Calculated properties

When Pd2AgAl8 (C2/m) is calculated with DFT (r2SCAN), the G-modulus is 56.6 GPa, the Young's modulus (Y) is 145 GPa, the Poisson's ratio σ is 0.28, the theoretical density is 5.06 g/cm³, the inverse volume compressibility is 111 GPa and the universal anisotropy is 0.23.
When one arsenic and one vanadium atom with their lattice sites swapped in A15 V3As (charge: 0) is calculated with DFT (r2SCAN), the energy required to interchange two atoms on nearby lattice sites is 3.03 eV.
When Ba2PtAl (R3m) is calculated with r2SCAN+rVV10, the monolayer strain on release from the crystal is 1.9 %, the bulk interlayer spacing is 8.77 angstrom and the nearest atom-pair distance across the interlayer gap is 4.95 angstrom.
We ran r2SCAN+rVV10 on CsBi2Cl7 (Cmmm) and found that its main component Vzz of the EFG tensor at Cs is -3.75 ×10²¹ V/m², its ηQ(Cs) is 0.93, its Cs quadrupolar coupling constant CQ (absolute value) is 0.311 MHz, its Cs NQR frequency ν_NQR (highest line) is 0.061 MHz, its main component Vzz of the EFG tensor at Bi is 11.1 ×10²¹ V/m² and its ηQ(Bi) is 0.85.
When Ca5V3O12F (P-1) is calculated with DFT (r2SCAN) (remark: without LO-TO splitting), the top zone-centre optical mode is 931 cm⁻¹.
When Dy3Zn11 (Immm) is calculated with DFT (r2SCAN), the G-modulus is 44.0 GPa, the Young's modulus (Y) is 113 GPa, the Poisson's ratio σ is 0.28, the theoretical density is 8.28 g/cm³, the inverse volume compressibility is 86.3 GPa and the universal anisotropy is 1.1.
When the point defect V_O in Cu2HgO4 (I4_1/a) (at the chemical potentials of the host's decomposition phases) is calculated with r2SCAN with HSE06 band edges (remark: further charges may be stable), the formation energy with the Fermi level at midgap is 1.14 eV.
When the crystalline AuPt/a-Al2O3 interface, with 2 interfacial O atoms per nm² is calculated with r2SCAN with HSE06 band edges (remark: a learned potential made the glass; doubtful), the Schottky barrier to the valence band is 2.664 eV.